DFT results

Measurements on CdSe (P63mc) find a hole mass of 0.6 m_e.
Task: estimate the r²SCAN+rVV10 result for cadmium selenide in #87.
Answer: electron DOS effective mass 0.16 m_e, conduction-band effective DOS at 300 K 1.6e+18 per cm³, energy separation to the next conduction band 2.15 eV, hole effective mass m_p* 0.63 m_e, m_h* (DOS) 1.1 m_e and N_v at 300 K 2.7e+19 per cm³

Q: What does r²SCAN+U give for UVF6 in Fm-3m?
A: The abs(m_spin) on U (SOC) is 1.62 μ_B, the abs(m_spin) on V (SOC) is 2.24 μ_B and the total spin magnetic moment with spin-orbit coupling is 4.90 μB per formula unit.

Q: What does SevenNet-l3i5 (machine-learned potential) give for Ga₄GeO₄ in #82?
A: The frequency of the lowest Γ-point optical mode (negative values denote imaginary frequencies) is 92.88 1/cm.

Q: What does r²SCAN give for CsKI₂ in #123?
A: The enthalpy of formation is -1.71 eV atom⁻¹.

Task: estimate the r²SCAN+rVV10 result for Ba₄In₂O₇ in #63 (remark: has imaginary modes).
Answer: maximum imaginary frequency in the phonon spectrum (given as negative) -51 1/cm and highest lattice vibrational frequency 686 1/cm

Q: What does HSE06 give for TiSn(PO₄)₂ in #11?
A: The theoretical band gap is 3.02 eV.

Q: What does r²SCAN give for a statistically disordered mixed crystal of Nb₀.₇₅Ta₂.₂₅B₄ in #71?
A: The enthalpy of formation is -0.83 eV atom⁻¹.

Q: What does r²SCAN+SOC give for Si₂GeSn in #166?
A: The enthalpy of formation is 0.13 eV atom⁻¹.

Q: What does GW (G0W0@r²SCAN) give for FeSn₂(BO₃)₂ in #12?
A: The theoretical smallest direct band-gap energy E_g,dir is 1.22 eV, the theoretical fundamental gap including spin–orbit effects is 1.19 eV, the Z(VBM) is 0.64 and the Z_CBM is 0.79.

Q: What does PBEsol give for InAl4P4As in R3m (+1% uniaxial strain along [1-100]) (remark: without LO-TO splitting)?
A: The highest Γ-point phonon frequency is 459 1/cm.

Task: estimate the r²SCAN result for YMg₉Cu₂ in #141.
Answer: energy width ΔE of the hyperbolic window 0.00 eV and average interband ε₂ between 800 and 2500 nm 63

Q: What does r²SCAN with HSE06 band edges give for Ho_Y in YSi₃N₅ in #19 (growth conditions giving the lowest defect formation energy) (remark: further charges may be stable)?
A: The defect formation energy at the valence band maximum (q = 0) is 0.13 eV.

Task: estimate the HSE06 result for a neutral Pd-on-Y antisite in YPdSn in P31m (27-atom cell).
Answer: density of electronic states g(E) within roughly 0.4 eV on either side of the Fermi level 0.399 states/eV per atom

Q: What does evGW@r²SCAN give for InAlB2N4 in Pm?
A: The theoretical minimum direct band gap is 3.914 eV.

Task: estimate the r²SCAN result for LuRh₃C in #221.
Answer: shortest Rh–C bond length 2.06 angstrom and shortest Lu–Rh bond length 2.91 angstrom

Task: estimate the r²SCAN+rVV10 with HSE06 band edges result for a PbBi₂S₄(001) (Pnma)/CuInSe₂(110) (I4̄2d) junction.
Answer: ΔE_v (PbBi₂S₄ relative to CuInSe₂) -0.838 eV and ΔE_c (PbBi₂S₄ relative to CuInSe₂) -0.297 eV